Calculated properties

Au2AgZn4 (C2/m) was studied in WC, where its density of states within about 0.4 eV of the Fermi level equals 0.249 states/eV per atom.
BaSrCuAl (R3m) was studied in r2SCAN+rVV10, where its layer strain when freed equals 2.5 %, its layer spacing in the crystal equals 8.43 Å and its shortest contact between layers equals 4.76 Å.
Sb$_3$TeSe$_2$ (P-3m1, trigonal) was studied in Meep, on r2SCAN+D4, where its wire-grid extinction ratio at 193 nm equals 6.9 dB and its wire-grid transmittance at 193 nm equals 21 %.
Within r2SCAN+U, Li$_3$MnV(P$_2$O$_7$)$_2$ (P1, triclinic) is found to have a formation energy of -2.6 eV per atom.
Ba$_3$Cu$_2$PuO$_9$ (C2/m, monoclinic) was studied in r2SCAN, where its volume equals 14 Å³ per atom.
Ti$_4$N$_5$ (I4/m, tetragonal) was studied in r2SCAN, where its states at the Fermi level equals 0.22 per eV per atom.
Within r2SCAN+rVV10, Ba$_3$SiS$_5$ (I4/mcm, tetragonal) (T = 300 K) is found to have a lattice thermal conductivity (a) of 0.91 W/(m K), a lattice thermal conductivity (b) of 0.91 W/(m K) and a lattice thermal conductivity (c) of 1.0 W/(m K).
Within r2SCAN + spin-orbit coupling, electrons in CdSbS2Br (C2/m) is found to have a Seebeck coefficient at 900 K (doping 1e+18 per cm³) of -648 μV/K, a Seebeck coefficient at 900 K (doping 1e+19 per cm³) of -449 μV/K, a Seebeck coefficient at 900 K (doping 1e+20 per cm³) of -251 μV/K and a Seebeck coefficient at 900 K (doping 1e+21 per cm³) of -52 μV/K.
Cs$_2$NpI$_5$Br (I4mm, tetragonal) was studied in r2SCAN+rVV10 shifted to the HSE06 gap, where its calculated onset above band gap equals 0.09 eV, its onset of direct absorption at 10 per μm equals 3.01 eV, its direct absorption at 589 nm equals 0.00 per μm and its efficiency of an ideal solar cell 0.5 μm thick by direct absorption equals 16.0 %.
Within r2SCAN, In12GeBi3 (P4/mmm) is found to have a width of hyperbolic range of 0.00 eV and a mean interband ε2 from 800 to 2500 nm of 69.
Ti$_5$Ru$_6$Zn (Immm, orthorhombic) was studied in r2SCAN, where its mean Bader basin volume (Ti) equals 9.0 Å³, its mean Bader basin volume (Ru) equals 18.9 Å³ and its mean Bader basin volume (Zn) equals 11.6 Å³.
Within r2SCAN+rVV10, Na$_2$ThGeSe$_4$ (P2/m, monoclinic) is found to have a distance to the next valence band of 0.79 eV.
The point defect N$_{O}$ in Ba$_2$Sn$_3$O$_8$ (C2/m, monoclinic) (Wyckoff site 4i, x = 0.09, y = 0, z = 0.4) was studied in r2SCAN with HSE06 band edges, where its transition level below conduction band (+3/+2) equals 3.51 eV, its transition level above valence band (0/-1) equals 2.02 eV and its transition level below conduction band (0/-1) equals 1.85 eV.
TaIr$_2$Ge$_2$ (Pnnm, orthorhombic) was studied in r2SCAN, where its unscreened plasma energy of free electrons equals 1.88 eV, its least unscreened plasma energy over polarisations equals 0.70 eV, its lowest plasmon equals 23.47 eV, its sunlight absorbed by an opaque piece equals 51 %, its daylight through a 10 nm film equals 19 % and its width of hyperbolic range equals 0.14 eV.
PbSnF$_6$ (R-3, rhombohedral) was studied in r2SCAN, where its electrons per atom (filled shells, Sn 5p) equals 0.7, its band centre from the valence band top (filled shells, Sn 5p) equals -3.83 eV, its electrons per atom (filled shells, F 2p) equals 5.6 and its band centre from the valence band top (filled shells, F 2p) equals -2.42 eV.
Within r2SCAN+rVV10, amorphous Ge46Te54 (remark: a learned potential made the glass) is found to have a harmonic heat capacity (100 K) of 0.194 J/(g K), a harmonic heat capacity (150 K) of 0.218 J/(g K), a harmonic heat capacity (200 K) of 0.229 J/(g K), a harmonic heat capacity (250 K) of 0.234 J/(g K), a harmonic heat capacity (300 K) of 0.237 J/(g K) and a harmonic heat capacity (400 K) of 0.240 J/(g K).
Within r2SCAN, AgAuIn (I4mm, tetragonal) is found to have an interband ε2 (0.5 eV) of 23, an interband ε2 (0.75 eV) of 49, an interband ε2 (1 eV) of 41, an interband ε2 (1.25 eV) of 26, an interband ε2 (1.5 eV) of 17 and an interband ε2 (2 eV) of 9.3.
Ba2Ag4InGa3 (P-4m2) was studied in r2SCAN, where its elastic constant (C11) equals 85.2 GPa, its elastic constant (C13) equals 51.1 GPa, its elastic constant (C33) equals 60.1 GPa, its elastic constant (C44) equals 17.5 GPa and its elastic constant (C66) equals 6.9 GPa.
La$_4$VOSe$_6$ (P6$_3$mc, hexagonal) was studied in r2SCAN, where its highest phonon frequency equals 366 cm-1, its highest longitudinal phonon frequency at gamma equals 366 cm-1, its mean phonon frequency equals 145 cm-1, its Debye temperature of the mean phonon frequency equals 278 K, its widest phonon gap equals 113 cm-1 and its zero point energy equals 26.9 meV/atom.
Tl$_4$AtBr$_3$ (Cmmm, orthorhombic) was studied in r2SCAN+rVV10 shifted to the HSE06 gap, where its calculated onset above band gap equals 0.22 eV, its onset of direct absorption at 10 per μm equals 3.42 eV, its direct absorption at 589 nm equals 0.00 per μm and its efficiency of an ideal solar cell 0.5 μm thick by direct absorption equals 10.5 %.
Within r2SCAN, CaTi$_2$F$_{10}$ (C2, monoclinic) is found to have an electrons per atom (filled shells, Ti 3d) of 1.7, a band centre from the valence band top (filled shells, Ti 3d) of -2.66 eV, an electrons per atom (filled shells, F 2p) of 5.5 and a band centre from the valence band top (filled shells, F 2p) of -1.54 eV.
ordered W$_{0.5}$Mo$_{0.5}$S$_2$ (P-6m2, hexagonal) was studied in r2SCAN+rVV10, where its mean electron effective mass equals 0.71 electron masses.
CmS2 (P21/m) was studied in MS1, where its largest spin moment on one atom equals 6.741 μB.
Within r2SCAN, Mg$_2$In$_3$Ga$_2$ (P-1, triclinic) (remark: metallic, and in good metals electrons carry most of the heat) is found to have a bulk over shear modulus of 3.02, a longitudinal sound speed of 3.54 km/s, a transverse sound speed of 1.70 km/s, a mean sound speed of 1.91 km/s, a Debye temperature of 201 K and a minimum lattice thermal conductivity of 0.48 W/(m K).